Q: What does MACE-MPA-0 (machine-learned potential) give for Ta₂Pb in I4/mmm (-2.4% biaxial strain in the (110) plane)?
A: The lowest optical phonon at the zone centre (negative if imaginary) is 107.2 cm⁻¹.

Q: What does r2SCAN give for InGa2Al2As5 in I-4m2 (+3% uniaxial strain along [110], other dimensions held)?
A: The lowest optical phonon at the zone centre (negative if imaginary) is 54.51 cm⁻¹.

Task: estimate the PBEsol result for Mg₂Zn₂S₃Se in P3m1 (+2% uniaxial strain along [11-20]).
Answer: lowest optical phonon at the zone centre (negative if imaginary) 39.43 cm⁻¹, mean electronic relative permittivity 5.328 and long-wavelength refractive index (mean over directions) 2.308

Task: estimate the r2SCAN result for RbSrCaO₆I in R3 (at 5 GPa).
Answer: lowest optical phonon at the zone centre (negative if imaginary) 99.22 cm⁻¹, mean electronic relative permittivity 3.100, long-wavelength refractive index (mean over directions) 1.761 and birefringence (extraordinary less ordinary index) 0.008

Task: estimate the PET-OMAD-S (machine-learned potential) result for LaSc₂Ga₂N₅ in R3̄m.
Answer: lowest optical phonon at the zone centre (negative if imaginary) -49.69 cm⁻¹

Q: What does PBEsol give for Li₂CdSnBr₆ in R3?
A: The lowest optical phonon at the zone centre (negative if imaginary) is 51.53 cm⁻¹, the mean electronic relative permittivity is 4.777 and the long-wavelength refractive index (mean over directions) is 2.186.

Task: estimate the PET-OMat-S (machine-learned potential) result for Ga₂NSb in Pmc2₁ (-1.2% uniaxial strain along [100]).
Answer: lowest optical phonon at the zone centre (negative if imaginary) 54.05 cm⁻¹

Task: estimate the rVV10 result for dehydroxylated pyrophyllite (Al₂Si₄O₁₁) (+0.75% biaxial strain in the (001) plane).
Answer: lowest optical phonon at the zone centre (negative if imaginary) 89.76 cm⁻¹